First-principles data

Formula & Symmetry & Theory & Remark & Result \\
\hline
CaLaCo2 & Amm2 & r2SCAN & - & N_3d(E$_F$) of Ca in states/(eV·Ca atom) 0.19; N_5d(E$_F$) of La in states/(eV·La atom) 0.37; N_4f(E$_F$) of La in states/(eV·La atom) 0.052; N_3d(E$_F$) of Co in states/(eV·Co atom) 0.39 \\
Cu$_2$Mo$_4$O$_{13}$(100) & P$\bar{1}$ & r2SCAN & - & surface ionization potential 6.29 eV \\
CsCl-type CaHg(110) & Pm$\bar{3}$m & r2SCAN & - & surface energy per unit area 0.69 J/m² \\
BaSrCdF$_6$ & Imm2 & DD-RSH-CAM & - & calculated band-gap energy 10.71 eV \\
amorphous Al-doped HfO$_2$ (24 cation % Al) & - & r²SCAN+rVV10 & a learned potential made the glass & Cahill minimum lattice thermal conductivity at room temperature 0.96 W/mK; high-temperature minimum thermal conductivity (Cahill model) 1.1 W/mK; longitudinal sound velocity 4.94 km s⁻¹; transverse speed of sound 2.63 km s⁻¹ \\
CsLiCdSe$_2$ & I$\bar{4}$m2 & MACE-MPA-0+D3(BJ) (machine-learned potential) & without LO-TO splitting & ω$_{max}$(Γ) 312 cm^-1 \\
Ni$_2$BiSbO$_8$ & Imm2 & LDA & - & DOS near E$_F$ (about ±0.4 eV) 0.387 states/eV per atom; spin polarisation near the Fermi level -33.70 %; largest local magnetic moment (spin contribution) 0.739 μB \\
SnPbTi$_2$O$_6$ & Amm2 & r2SCAN & - & calculated density 6.794 g/cc; average nearest-neighbour interatomic distance 1.954 Å; lattice constant a 7.749 Å; b lattice parameter 5.631 Å; c 5.799 Å; Sn-site bond length averaged over the 12 nearest neighbours 2.832 Å \\